Computed values

## V12RhAl3 in Pmmm
DFT-r2SCAN results
smallest vanadium–vanadium separation d_min: 2.27 Å
minimum vanadium–rhodium bond distance d_min: 2.63 Å
minimum vanadium–aluminum bond distance d_min: 2.64 Å

## Sc2Pd5Al in Pbam
DFT-r2SCAN results
minimum palladium–aluminum bond distance d_min: 2.58 Å
minimum scandium–palladium bond distance d_min: 2.74 Å

## hexagonal As2 Hf2 Ni1 in P6_3/mmc, hexagonal
DFT-r2SCAN results
minimum nickel–arsenic bond distance d_min: 2.25 Å
minimum hafnium–arsenic bond distance d_min: 2.68 Å

## PaZrI6 in P-31m
r²SCAN+rVV10 results
minimum zirconium–iodine bond distance d_min: 2.94 Å
minimum protactinium–iodine bond distance d_min: 3.07 Å

## VCr4Mn5 in P4/mmm
DFT-r2SCAN results
minimum vanadium–manganese bond distance d_min: 2.61 Å
minimum chromium–manganese bond distance d_min: 2.62 Å

## tetragonal Mn1 Nb5 W4 in P4/mmm, tetragonal
DFT-r2SCAN results
minimum niobium–manganese bond distance d_min: 2.75 Å
minimum niobium–tungsten bond distance d_min: 2.77 Å

## orthorhombic Ag9 In1 La2 Mg2 in C222, orthorhombic
DFT-r2SCAN results
smallest silver–silver separation d_min: 2.77 Å
minimum magnesium–silver bond distance d_min: 2.79 Å
minimum magnesium–indium bond distance d_min: 2.79 Å
minimum lanthanum–silver bond distance d_min: 3.11 Å

## orthorhombic Ge2 La4 N1 in Cmce, orthorhombic
DFT-r2SCAN results
minimum lanthanum–nitrogen bond distance d_min: 2.49 Å
minimum lanthanum–germanium bond distance d_min: 3.06 Å